Calculated properties

Cu3VSe4 (P-43m) by PBEsol => unit cell volume (8 atoms) 167.9 Å³
AlCaHSi (#156) by revPBE+D3(BJ) => unit-cell volume 64.88 Å³, number of atoms in the cell 4, volume per atom 16.22 Å³
K₂LaTe₄Y (#10) by r2SCAN+rVV10 => unit cell volume (Z = 1) 293.6 Å³
SnCd2Te3 (Pmn21) by r2SCAN => volume of the conventional unit cell (12 atoms) 467.3 Å³, volume per atom 38.94 Å³
GeN₄SiZn₂ (#121) by r2SCAN => unit cell volume 171.8 Å³, number of atoms in the cell 16, volume per atom 10.74 Å³
B₂C₂Ho (#127) by PBE => unit-cell volume 100.9 Å³, number of atoms in the cell 10
CaFeO₆Sb₂ (#146) by PBEsol => cell volume (hexagonal axes, 30 atoms) 394.9 Å³
BaSrZr2O6 (Pmm2) by MACE-MPA-0 (machine-learned potential) => unit cell volume 151.3 Å³, number of formula units Z 1
CrIr₂Ti (#139) by r2SCAN => unit cell volume 114.5 Å³, number of formula units Z 2
AuIn₂Li₈ (#166) by r2SCAN => conventional cell volume (hexagonal axes, 33 atoms) 570.2 Å³
SSeSi (#25) by LDA => unit-cell volume 64.59 Å³, number of formula units Z 1
CaPdTe (F-43m) by PET-OMat-S (machine-learned potential) => unit cell volume 299.9 Å³, number of formula units Z 4
Mo₅Nb₃ (#5) by r2SCAN+SOC => unit cell volume 262.9 Å³, number of formula units Z 2
Sr4CuSn8 (Pmm2) by r2SCAN => volume of the conventional unit cell (Z = 1) 400.0 Å³, volume per atom 30.77 Å³
hcp Mg (#194) by PBE => conventional cell volume 45.72 Å³, number of atoms in the cell 2, volume per atom 22.86 Å³
Pb (#225) by HSEsol => unit cell volume 118.7 Å³, number of atoms in the cell 4
I₂Pb₈Te₇ (#8) by PBEsol => conventional cell volume (Z = 2) 1207 Å³
BiAlO3 (R3m) by PBE => unit-cell volume (hexagonal axes, Z = 3) 173.1 Å³
C₂La₅SiSnY (#71) by PET-MAD-S 1.6 (machine-learned potential) => volume of the unit cell 529.8 Å³, number of atoms in the cell 20
AuO₂Rb (#63) by r2SCAN => unit-cell volume 346.2 Å³, number of formula units Z 4, volume per atom 21.64 Å³
Co₃Cu₅ (#25) by PBEsol => unit cell volume (8 atoms) 87.81 Å³
Ag₃AlCu₃ (#160) by r2SCAN => unit cell volume (hexagonal axes, Z = 3) 307.2 Å³
NiO₆Sr₄ (#167) by r2SCAN => unit cell volume (hexagonal axes, 66 atoms) 938.5 Å³, volume per atom 14.22 Å³
AlSeZr (#129) by r2SCAN => unit-cell volume (6 atoms) 124.2 Å³